Calculated properties

At the DFT-r2SCAN level, NiPtO₄H₂ (Fdd2) shows a volume of 8.2 Å³ per atom.

According to DFT (LDA), ScInN2 (P4/mmm) has a lowest zone-center optical phonon frequency (negative if imaginary) of 149.1 cm-1.

At the r²SCAN with independent particles and r²SCAN's gap level, Cd₃Li₂SiAs₄ (I4̄2m) shows an ion-clamped dielectric constant within the independent-particle approximation (IPA) of 13.13 and a polarization anisotropy of the absorption onset of 0.21 eV.

At the PBE+D4 level, a sheet of BiTeI (bismuth telluroiodide) (P3m1) (1 layer) shows a cleavage energy of 0.30 J m-2.

According to HSE06, of the electrons alone, at long wavelengths, Li₃ScB₂O₆ (P1) has an index of refraction of 1.692 and a birefringence of 0.076.

At the r²SCAN+rVV10 level, Ga₂PtTe₄ (I4/m) shows a calculated lowest direct bandgap of 1.20 eV.

At the DFT (LDA) level, Al₂ScN₃ (I4̄m2) (on the lattice of GaAl2N3) shows a calculated smallest valence-to-conduction band gap at the same k-point of 2.364 eV.

According to DFT (LDA), MgZn2Te3 (P3m1) (on the lattice of MgCd2Te3) has a harmonic mean of the directional hole effective masses of 0.191 m0.

In the lab, CuInS2 (chalcopyrite, I-42d) shows a bulk modulus of 71.1 GPa. According to DFT-PBEsol, CuInS₂ (copper indium sulfide) (R3̄m) has a K0 of 65 GPa.

At the DFT-r2SCAN level, half-Heusler MgNaP (F4̄3m) shows a formation energy of -0.67 eV per atom.

According to r²SCAN+rVV10, BiOI (bismuth oxyiodide) (Pnma) has a frequency of the lowest-lying optic mode at the zone centre of 30 cm-1 and a highest phonon frequency at Γ with the non-analytical term correction of 550 cm-1.

As measured, BeO (wurtzite, P63mc) has a band gap of 10.59 eV. At the DFT-HSE06 level, zinc-blende beryllium oxide shows a calculated band gap of 8.65 eV.

At the DFT-r2SCAN level, TiZr₂NS₂ (P6₃/mmc) shows a magnetic moment per atom of 0.00 μB/atom.

At the DFT-HSE06 level, LiZnP (lithium zinc phosphide) (P6₃mc) shows a calculated lowest direct bandgap of 2.04 eV.

At the DFT-PBE level, AlGaBP₃ (P3m1) shows a harmonic mean of the directional hole effective masses of 0.280 m0.

At the DFT-r2SCAN level, CuC₄N₃ (P1) shows an electronic contribution to the dielectric constant from r2SCAN of 3.99.